Calculated properties

cubic Mo<sub>3</sub>Co (space group Pm-3n) was studied in LDA, where its magnetic moment equals 0.93 μB/formula unit.

Within r²SCAN+rVV10, tetragonal Cu<sub>4</sub>AgZn<sub>4</sub>Ga (space group P4/m) is found to have a total magnetic moment per formula unit of 0.00 μB.